First-principles data

Crystal & Space group & Case & Method & Remark & Result \\
\hline
Hf4PtPd & P4/mmm & +2.4% uniaxial strain along [001] & r²SCAN+SOC & - & calculated E_gap 0.0 eV \\
cubic TiRe(110) on top of cubic Cu(110), fit 2 & - & - & r²SCAN+rVV10 & - & work of separation (WoS) 4.11 J m⁻²; minimum interfacial distance 2.47 angstrom; contact potential difference V_CPD 0.256 eV \\
Li4Ca(BO3)2 & Pnnm & V_{B} & HSE06 & further charges may be stable & E(-/3-) - E_VBM 3.69 eV; E_CBM - E(-/3-) 2.99 eV \\
Ba6Bi2PTe & P2_1/c & - & r²SCAN+rVV10 & - & barium 5p occupation number per atom 6.0; barycentre of the filled part of the Ba 5p band referenced to the Fermi energy -14.53 eV; bismuth 6s occupation number per atom 1.9; barycentre of the filled part of the Bi 6s band referenced to the Fermi energy -10.37 eV; bismuth 6p occupation number per atom 4.9; barycentre of the filled part of the Bi 6p band referenced to the Fermi energy -1.83 eV \\